tetragonal Cu6NbVTe8 (copper niobium vanadium telluride) (space group P-42m, No. 111), Gd replacing Cu, 2g site at (0, 0, 0.25) by r2SCAN+rVV10 with HSE06 band edges (remark: further charges may be stable) → non-4f unpaired-electron count for net charge +2 0.00, non-4f unpaired-electron count for net charge +1 1
monoclinic Rb3Tl2I5 (rubidium thallium iodide) (space group C2/m, No. 12), Tb replacing Tl by r2SCAN+rVV10 with HSE06 band edges (remark: further charges may be stable) → non-4f unpaired-electron count for net charge +2 0.00, non-4f unpaired-electron count for net charge +1 1
trigonal V2MgAg2BaO8 (space group P-3, No. 147), Ho replacing Ag by r2SCAN with HSE06 band edges (remark: further charges may be stable) → non-4f unpaired-electron count for net charge +2 0.00, non-4f unpaired-electron count for net charge +1 1, non-4f unpaired-electron count for net charge 0 2
3R-WSe2 (space group R3m, No. 160), Tb replacing W by r2SCAN+rVV10 with HSE06 band edges (remark: further charges may be stable) → non-4f unpaired-electron count for net charge 0 3, non-4f unpaired-electron count for net charge -1 0.00
tetragonal Bi2NdO4Br (space group P4/mmm, No. 123), Mg replacing Nd by r2SCAN with HSE06 band edges (remark: further charges may be stable) → non-4f unpaired-electron count for net charge +2 1, non-4f unpaired-electron count for net charge +1 0.00, non-4f unpaired-electron count for net charge -1 0.00
tetragonal ordered Mg0.4Cd0.2Zn0.4Te (space group I-4m2, No. 119), Nd replacing Cd by r2SCAN+rVV10 with HSE06 band edges → non-4f unpaired-electron count for net charge +1 0.00, non-4f unpaired-electron count for net charge 0 1, non-4f unpaired-electron count for net charge -1 0.00
Sr6Sc2Al4O15 (space group C2), Pr on Sr's site, site 2b at 0 0.94 0.5 by r2SCAN with HSE06 band edges → non-4f unpaired-electron count for net charge +1 0.00, non-4f unpaired-electron count for net charge 0 1, non-4f unpaired-electron count for net charge -1 0.00
rhombohedral NaDySe2 (sodium dysprosium selenide) (space group R-3m, No. 166), vacancy on the Dy sublattice by r2SCAN+rVV10 with HSE06 band edges (remark: further charges may be stable) → non-4f unpaired-electron count for net charge +3 0.00, non-4f unpaired-electron count for net charge +2 1, non-4f unpaired-electron count for net charge +1 0.00, non-4f unpaired-electron count for net charge -2 1, non-4f unpaired-electron count for net charge -3 0.00
orthorhombic CsTmZnSe3 (cesium thulium zinc selenide) (space group Cmcm, No. 63), Cs-on-Tm antisite defect by r2SCAN+rVV10 with HSE06 band edges (remark: further charges may be stable) → non-4f unpaired-electron count for net charge 0 0.00, non-4f unpaired-electron count for net charge -1 1, non-4f unpaired-electron count for net charge -2 0.00